Computed values

[r2SCAN+U+rVV10] F6PtSTi (C2): calculated density = 5.16 g/cm3, formation energy with respect to competing phases = 50 meV per atom
[r²SCAN] AlCaMgNaO12Si4 (C2): calculated density = 3.31 g/cm3, formation energy with respect to competing phases = 3 meV per atom, cohesive energy of the solid = 6.16 eV atom⁻¹
[r²SCAN] P3SiTa3 (Imm2), spin polarization neglected: calculated density = 9.66 g/cm3, cohesive energy of the solid = 6.03 eV atom⁻¹, DOS at the Fermi level = 0.599 per eV per atom
[vdW-DF-cx] H2O4Pb3 (R3c): calculated density = 7.25 g/cm3, formation energy with respect to competing phases = 15 meV per atom; vs lab value: H2O4Pb3 (P-421c): density = 7.41 g/cm³
[r²SCAN] Mg4Ti3TaN8 (R-3m): calculated density = 5.57 g/cm3, formation energy with respect to competing phases = 6 meV per atom, cohesive energy of the solid = 5.72 eV atom⁻¹, DOS at the Fermi level = 0.17 per eV per atom
[PBEsol] N2Nb3 (C2/m): calculated density = 8.40 g/cm3, DOS at the Fermi level = 0.35 per eV per atom
[r²SCAN] NiTa (R-3m): calculated density = 14.26 g/cm3, formation energy with respect to competing phases = 28 meV per atom, cohesive energy of the solid = 6.56 eV atom⁻¹, DOS at the Fermi level = 0.80 per eV per atom
[r²SCAN] HfLiS8W3 (P6_3/mmc): calculated density = 6.80 g/cm3, formation energy with respect to competing phases = 91 meV per atom, cohesive energy of the solid = 5.36 eV atom⁻¹, DOS at the Fermi level = 0.35 per eV per atom
[r2SCAN+rVV10] As4Co3CuTa (Pm): calculated density = 9.57 g/cm3, formation energy with respect to competing phases = 61 meV per atom, cohesive energy of the solid = 4.66 eV atom⁻¹, DOS at the Fermi level = 0.34 per eV per atom
[PBEsol] AgBGe4N4 (P-43m): calculated density = 2.595 g/cm3, nearest-neighbor distance averaged over all atoms = 1.723 Å, lattice parameter a = 6.677 Å, Ge-site bond distance averaged over the first neighbor shell = 1.636 Å
[r2SCAN+rVV10] AlSbSe3 (Cmc21) (remark: elastically unstable): calculated density = 4.65 g/cm3
[r²SCAN] C3N2Si4Zn (I-4m2): calculated density = 3.91 g/cm3, formation energy with respect to competing phases = 85 meV per atom, cohesive energy of the solid = 5.76 eV atom⁻¹
[r²SCAN] CoGeMn2 (F-43m), under uniaxial strain of -1.5% in the [001] direction: calculated density = 7.616 g/cm3, nearest-neighbor distance averaged over all atoms = 2.576 Å, shortest Mn nearest-neighbour distance = 2.576 Å, longest Mn–neighbour distance in the first coordination sphere = 2.576 Å, avg. transverse strain ε_T = 0.719 %
[r²SCAN] NbNi2 (Immm): calculated density = 9.069 g/cm3, nearest-neighbor distance averaged over all atoms = 2.570 Å, lattice parameter a = 2.803 Å, lattice parameter b = 3.487 Å, unit-cell edge length c = 7.877 Å, mean interatomic distance between nickel and its 12 nearest neighbouring atoms = 2.631 Å
[r2SCAN+rVV10] tetragonal potassium hexabromotellurate(IV): calculated density = 3.85 g/cm3
[r2SCAN+rVV10] amorphous Ta0.48Hf0.4Si0.12O2.24 (remark: a learned potential made the glass): mass density (ρ) = 7.48 g/cm3